[hybrid DFT (HSE06)] monoclinic HfO2 in P21/c, C on O's site next to N on O's site (remark: C_O–N_O(+7) may not be converged; a level of C_O–N_O may be missing): net spin magnetic moment ms at defect charge +7 = 0 Bohr magnetons
[hybrid DFT (HSE06)] zinc-blende GaP in F-43m, N on P's site next to O on P's site: net spin magnetic moment ms at defect charge +1 = 0 Bohr magnetons, net spin magnetic moment ms at defect charge 0 = 1 Bohr magnetons, net spin magnetic moment ms at defect charge -1 = 0 Bohr magnetons